Calculated properties

monoclinic Eu₂HoTaO₆ in #14 by r2SCAN → isochoric molar heat capacity at 50 K 51 J/(mol K), isochoric molar heat capacity at 100 K 108 J/(mol K), isochoric molar heat capacity at 200 K 175 J/(mol K), isochoric molar heat capacity at 298 K 206 J/(mol K), isochoric molar heat capacity at 600 K 236 J/(mol K), isochoric molar heat capacity at 1000 K 245 J/(mol K)
orthorhombic Cs₃AuSi₄ in #59 by r2SCAN → isochoric molar heat capacity at 50 K 98.4 J/(mol K), isochoric molar heat capacity at 100 K 136.8 J/(mol K), isochoric molar heat capacity at 200 K 172.8 J/(mol K), isochoric molar heat capacity at 298 K 185.6 J/(mol K), isochoric molar heat capacity at 600 K 196.0 J/(mol K), isochoric molar heat capacity at 1000 K 198.4 J/(mol K)
tetragonal CuAlBr₄ in #112 by r2SCAN+rVV10 → isochoric molar heat capacity at 50 K 70.2 J/(mol K), isochoric molar heat capacity at 100 K 105.6 J/(mol K), isochoric molar heat capacity at 200 K 131.4 J/(mol K), isochoric molar heat capacity at 298 K 140.4 J/(mol K), isochoric molar heat capacity at 600 K 147.0 J/(mol K), isochoric molar heat capacity at 1000 K 148.8 J/(mol K)
hexagonal Y₃(SeO₃)₄F in #173 by r2SCAN → isochoric molar heat capacity at 50 K 80 J/(mol K), isochoric molar heat capacity at 100 K 186 J/(mol K), isochoric molar heat capacity at 200 K 316 J/(mol K), isochoric molar heat capacity at 298 K 384 J/(mol K), isochoric molar heat capacity at 600 K 460 J/(mol K), isochoric molar heat capacity at 1000 K 484 J/(mol K)
BaGa2Te2Se2 in Cccm by r2SCAN+rVV10 → isochoric molar heat capacity at 50 K 79.1 J/(mol K), isochoric molar heat capacity at 100 K 130.2 J/(mol K), isochoric molar heat capacity at 200 K 160.3 J/(mol K), isochoric molar heat capacity at 298 K 168.0 J/(mol K), isochoric molar heat capacity at 600 K 172.9 J/(mol K), isochoric molar heat capacity at 1000 K 174.3 J/(mol K)
LaAuO in P4/nmm by r2SCAN → isochoric molar heat capacity at 50 K 31.5 J/(mol K), isochoric molar heat capacity at 100 K 46.8 J/(mol K), isochoric molar heat capacity at 200 K 61.8 J/(mol K), isochoric molar heat capacity at 298 K 67.8 J/(mol K), isochoric molar heat capacity at 600 K 72.9 J/(mol K), isochoric molar heat capacity at 1000 K 74.1 J/(mol K)
tetragonal CrTiSbO₆ in #102 by r2SCAN+U → isochoric molar heat capacity at 50 K 11.7 J/(mol K), isochoric molar heat capacity at 100 K 48.6 J/(mol K), isochoric molar heat capacity at 200 K 118.8 J/(mol K), isochoric molar heat capacity at 298 K 160.2 J/(mol K), isochoric molar heat capacity at 600 K 204.3 J/(mol K), isochoric molar heat capacity at 1000 K 216.9 J/(mol K)
orthorhombic Li₂Si₃O₇ in #57 by r2SCAN → isochoric molar heat capacity at 50 K 19 J/(mol K), isochoric molar heat capacity at 100 K 58 J/(mol K), isochoric molar heat capacity at 200 K 134 J/(mol K), isochoric molar heat capacity at 298 K 185 J/(mol K), isochoric molar heat capacity at 600 K 254 J/(mol K), isochoric molar heat capacity at 1000 K 281 J/(mol K)
Chevrel-phase LaMo₆S₈ by r2SCAN → isochoric molar heat capacity at 50 K 58 J/(mol K), isochoric molar heat capacity at 100 K 164 J/(mol K), isochoric molar heat capacity at 200 K 288 J/(mol K), isochoric molar heat capacity at 298 K 330 J/(mol K), isochoric molar heat capacity at 600 K 363 J/(mol K), isochoric molar heat capacity at 1000 K 370 J/(mol K)
BaTeS3 in Pnma by r2SCAN+rVV10 → isochoric molar heat capacity at 50 K 49.0 J/(mol K), isochoric molar heat capacity at 100 K 83.0 J/(mol K), isochoric molar heat capacity at 200 K 108.5 J/(mol K), isochoric molar heat capacity at 298 K 116.5 J/(mol K), isochoric molar heat capacity at 600 K 122.5 J/(mol K), isochoric molar heat capacity at 1000 K 124.0 J/(mol K)
leiteite (ZnAs₂O₄) by r2SCAN+rVV10 → isochoric molar heat capacity at 50 K 30.1 J/(mol K), isochoric molar heat capacity at 100 K 64.4 J/(mol K), isochoric molar heat capacity at 200 K 108.5 J/(mol K), isochoric molar heat capacity at 298 K 133.7 J/(mol K), isochoric molar heat capacity at 600 K 161.7 J/(mol K), isochoric molar heat capacity at 1000 K 169.4 J/(mol K)
trigonal Na₂GeTeO₆ in #163 by r2SCAN → isochoric molar heat capacity at 50 K 21 J/(mol K), isochoric molar heat capacity at 100 K 69 J/(mol K), isochoric molar heat capacity at 200 K 142 J/(mol K), isochoric molar heat capacity at 298 K 184 J/(mol K), isochoric molar heat capacity at 600 K 229 J/(mol K), isochoric molar heat capacity at 1000 K 242 J/(mol K)